Crystal  Space group  System  Theory  Remark  Defect formation energy E_form of a closely spaced antisite pair [eV]
MgHgSe2  R3m  Hg and Mg on each other's sites, charge: 0  r²SCAN+rVV10  -  -0.01
nickel palladium silicide (NiPdSi2)  P21/m  Ni–Pd exchange defect, charge: 0  r²SCAN  -  0.25
tetragonal Fe2B  I4/mcm  B and Fe on each other's sites, charge: 0  r²SCAN  -  3.03
barium iron arsenide  I4/mmm  Ba–Fe exchange defect, charge: 0  r²SCAN  ends as another defect, in which an exchanged atom lies far from the site that it was given  4.85